When Sc2ZrTe2 (scandium zirconium telluride) (I4/mmm) is calculated with r²SCAN (remark: the magnetic order is undecided), the largest atomic moment is 0.20 μB, the magnetisation is 0.07 T, the size of the spin polarisation at Fermi level is 7 % and the lead of parallel spins over the best other order is 0.0 meV per magnetic atom.

We ran r²SCAN on CsGdCr2O8 (P-3m1) and found that its net magnetic moment is 0.00 μB per atom.

We ran r²SCAN on CaZn2Ti2O7 (calcium zinc titanium oxide) (Imm2) and found that its elastic constant (C11) is 173 GPa, its elastic constant (C12) is 106 GPa, its elastic constant (C13) is 79.2 GPa, its elastic constant (C22) is 179 GPa, its elastic constant (C23) is 92.7 GPa and its elastic constant (C33) is 145 GPa.

We ran r²SCAN on the La-Y-Al compound LaY2Al (Immm) and found that its field gradient Vzz (La) is -6.27 ×10²¹ V/m², its field gradient's asymmetry (La) is 0.25, its quadrupole coupling size (La) is 31.2 MHz, its highest NQR line (La) is 6.65 MHz, its field gradient Vzz (Y) is 5.12 ×10²¹ V/m² and its field gradient's asymmetry (Y) is 0.93.

When Ba5SnTe6 (barium tin telluride) (C2/m) is calculated with r²SCAN+rVV10, the bulk modulus is 34 GPa.

We ran r²SCAN on Ba2Au4In3Sb (barium gold indium antimonide) (P-4m2) and found that its absorption of a small sphere in water (400 to 700 nm) is 23 μm²/μm³ and its absorption of a small sphere in water (700 to 1350 nm) is 5.0 μm²/μm³.

When Co4Ir (Imma) is calculated with r²SCAN, the mean Bader basin volume (Co) is 10.3 Å³ and the mean Bader basin volume (Ir) is 17.1 Å³.

We ran r²SCAN+rVV10 on Na2Ag2PuTe4 (sodium silver plutonium telluride) (C2/m) and found that its electrons per atom (filled shells, Ag 4d) is 9.9, its band centre from the Fermi level (filled shells, Ag 4d) is -4.23 eV, its electrons per atom (filled shells, Pu 6d) is 2.5, its electrons per atom (filled shells, Pu 5f) is 5.3, its band centre from the Fermi level (filled shells, Pu 5f) is -1.14 eV and its electrons per atom (filled shells, Te 5s) is 1.7.

When As on Se's site in beta-GeSe2 (P21/c) (site 4e at 0.43 0.17 0.4) is calculated with HSE06, the zero phonon line (hole capture at charge -1) is 1.45 eV, the relaxation energy (hole capture at charge -1) is 0.30 eV, the mean phonon energy (hole capture at charge -1) is 27 meV, the classical barrier to nonradiative capture (hole capture at charge -1) is 1.12 eV, the emission peak if radiative (hole capture at charge -1) is 1.15 eV and the emission width at 300 K (hole capture at charge -1) is 0.30 eV.

We ran r²SCAN+rVV10 on C8H14O10S2 (P21) and found that its electrons per atom (filled shells, S 3p) is 1.4 and its band centre from the valence band top (filled shells, S 3p) is -6.28 eV.

When free carriers (electrons) in SnS (tin monosulfide) (Cmcm) is calculated with r²SCAN+SOC (remark: The undoped crystal's own electrons and holes change the coefficient by 10 μV/K or more up to 10¹⁸ per cm³ at 900 K, and the second set's often at heavier doping and lower temperature too. Those values hang on the gap, and on giving electrons and holes the same relaxation time. r2SCAN usually makes a gap too narrow. HSE06 gives these bands a gap of 1.31 eV), the highest power factor over relaxation time (300 K) is 6.3 ×10¹⁰ W/(m K² s), the highest power factor over relaxation time (600 K) is 19 ×10¹⁰ W/(m K² s) and the highest power factor over relaxation time (900 K) is 42 ×10¹⁰ W/(m K² s).

We ran r²SCAN+U on Ca3Ni3PdO8 (calcium nickel palladium oxide) (R-3m) and found that its mean spins with what they induce (Ni) is 2 μB.

When PbSe(111) (Fm-3m) deposited on Ga2O3(0001) (R-3c) is calculated with r²SCAN+rVV10 with HSE06 band edges, the valence offset (film less substrate) is 3.54 eV.

We ran r²SCAN on KNbMo2Si6N12 (P-62m) and found that its shear modulus is 60 GPa and its Young's modulus is 154 GPa.

When half-Heusler CoNbSb is calculated with r²SCAN, the states at the Fermi level per eV per atom of its element (Nb 4d) is 2.36, the states at the Fermi level per eV per atom of its element (Co 3d) is 0.80, the states at the Fermi level per eV per atom of its element (Sb 5s) is 0.046 and the states at the Fermi level per eV per atom of its element (Sb 5p) is 0.12.

We ran HSE06 on O vacancy in LaB3O6 (C2/c) (site 8f at 0.11 0.11 0.72) (remark: further charges may be stable) and found that its transition level above valence band (+2/0) is 3.93 eV and its transition level below conduction band (+2/0) is 3.47 eV.

We ran r²SCAN on V3SiC (Pnma) and found that its interband ε2 (3 eV) is 13 and its interband ε2 (5 eV) is 11.

We ran r²SCAN+SOC on free carriers (electrons) in YSbSe3 (P21/m) (remark: The undoped crystal's own electrons and holes change the coefficient by 10 μV/K or more up to 10¹⁸ per cm³ at 900 K, and the second set's often at heavier doping and lower temperature too. Those values hang on the gap, and on giving electrons and holes the same relaxation time. r2SCAN usually makes a gap too narrow. HSE06 gives these bands a gap of 1.27 eV) and found that its Seebeck coefficient at 300 K (doping 1e+18 per cm³) is -494 μV/K, its Seebeck coefficient at 300 K (doping 1e+19 per cm³) is -297 μV/K, its Seebeck coefficient at 300 K (doping 1e+20 per cm³) is -112 μV/K and its Seebeck coefficient at 300 K (doping 1e+21 per cm³) is -20 μV/K.

We ran r²SCAN on Sr7SnB6O18 (R-3) and found that its mean Bader charge (Sr) is 1.66 e, its mean Bader charge (Sn) is 2.61 e, its mean Bader charge (B) is 2.39 e and its mean Bader charge (O) is -1.59 e.

When AuScS2 (gold scandium sulfide) (P2/c) is calculated with r²SCAN, the field gradient Vzz (Sc) is 0.84 ×10²¹ V/m², the field gradient's asymmetry (Sc) is 0.67, the quadrupole coupling size (Sc) is 4.49 MHz, the highest NQR line (Sc) is 0.917 MHz, the field gradient Vzz (S) is 7.40 ×10²¹ V/m² and the field gradient's asymmetry (S) is 0.06.

When Sc5CSe4 (I4/m) is calculated with r²SCAN, the shear modulus is 54.2 GPa, the Young's modulus is 132 GPa, the Poisson ratio is 0.22, the density is 4.81 g/cm³, the hydrostatic bulk modulus is 78.3 GPa and the universal anisotropy index is 0.22.

When the Nb-Rh-Zn compound Nb3Rh4Zn (Pmma) is calculated with r²SCAN, the resistivity times mean free path along worst axis is 18.3 ×10⁻¹⁶ Ω m².

We ran HSE06 on AgF2 (silver(II) fluoride) (P41212) and found that its mean altermagnetic splitting in HSE06 is 0.072 eV.

We ran r²SCAN on a B substitutional on Be next to a B substitutional on Be in wurtzite beryllium oxide (remark: the host may rearrange around B_Be–B_Be(-4); B_Be–B_Be(-4) may not be converged) and found that its transition level above valence band (-2/-4) is 7.06 eV.

We ran r²SCAN on Al substituting for Ga in Ba2Au6ZnGa (R-3m) (1 in 4) and found that its density of states within about 0.4 eV of the Fermi level is 0.395 states/eV per atom.

When HgMnTe2 (mercury manganese telluride) (R3m) is calculated with r²SCAN+rVV10 (remark: without LO-TO splitting), the highest zone-center phonon frequency is 230 cm⁻¹.

We ran r²SCAN+rVV10 on AlPSe2S2 (P222) and found that its energy above hull is 35 meV/atom, its cohesive energy is 3.69 eV/atom and its density is 2.86 g/cm³.

We ran r²SCAN+rVV10 on C24H26O6S2 (P-1) and found that its volume is 9.5 Å³ per atom.

We ran r²SCAN on YSc3Ir2 (Pmc21) and found that its wavelength (dip in reflectance) is 400 nm and its reflectance (dip in reflectance) is 44 %.

We ran LDA on a (001) slab of ScZrGe (scandium zirconium germanide) (P4/nmm) (15.0 Å thick film) (remark: doubtful: it includes the strain energy of another functional's geometry) and found that its surface energy is 1.10 J/m².

We ran r²SCAN+rVV10 with HSE06 band edges on Dy on Ag's site in BaAgTeF (P4/nmm) and found that its zero phonon line (hole capture at charge +1) is 1.62 eV, its relaxation energy (hole capture at charge +1) is 0.55 eV, its mean phonon energy (hole capture at charge +1) is 12 meV, its lower bound on the Huang Rhys factor (hole capture at charge +1) is 45.6, its classical barrier to nonradiative capture (hole capture at charge +1) is 0.51 eV and its emission peak if radiative (hole capture at charge +1) is 1.06 eV.

When FeAlF6 (P-31c) is calculated with r²SCAN+U, the mean Bader basin volume (Fe) is 7.3 Å³, the mean Bader basin volume (Al) is 3.0 Å³ and the mean Bader basin volume (F) is 13.0 Å³.